Q: What does r2SCAN give for BaAu₃Ga intermetallic (space group P4/nmm)?
A: The modulus of the gallium nuclear quadrupole coupling e²Qq/h is 10.0 MHz and the highest Ga NQR frequency is 5.01 MHz.

Task: estimate the r2SCAN result for La₄NiB₁₄ (lanthanum nickel boride) (space group P4/mnc).
Answer: modulus of the nickel nuclear quadrupole coupling e²Qq/h 14.0 MHz and highest Ni NQR frequency 7.02 MHz

Q: What does r2SCAN+rVV10 give for Ba3GdInS6 (space group R-3c)?
A: The modulus of the gadolinium nuclear quadrupole coupling e²Qq/h is 426 MHz, the highest Gd NQR frequency is 213 MHz, the indium electric field gradient (Vzz) is -1.73 ×10²¹ V/m², the ηQ(In) is 0.00, the modulus of the indium nuclear quadrupole coupling e²Qq/h is 32.4 MHz and the highest In NQR frequency is 5.39 MHz.

Task: estimate the r2SCAN result for Zr2MoGa2 (space group P4/mbm).
Answer: modulus of the molybdenum nuclear quadrupole coupling e²Qq/h 5.27 MHz, highest Mo NQR frequency 1.58 MHz, gallium electric field gradient (Vzz) -4.00 ×10²¹ V/m², ηQ(Ga) 0.64, modulus of the gallium nuclear quadrupole coupling e²Qq/h 16.5 MHz and highest Ga NQR frequency 8.81 MHz